Simulation summary

Within PET-MAD-S 1.6 (machine-learned potential), Cd2GeSiAs4 (#121) is found to have a conventional cell volume of 396.3 Å³ and a number of atoms in the cell of 16.
NiRbO6I (#149) was studied in DFT (r2SCAN), where its conventional cell volume equals 137.3 Å³ and its number of formula units Z equals 1.
Within rev-vdW-DF2, Pt2Se3 (#166) is found to have a conventional cell volume (hexagonal axes) of 606.2 Å³, a number of atoms in the cell of 30 and a volume per atom of 20.21 Å³.
BiTlSe2 (#166) was studied in DFT (r2SCAN), where its conventional cell volume (hexagonal axes) equals 362.0 Å³ and its number of formula units Z equals 3.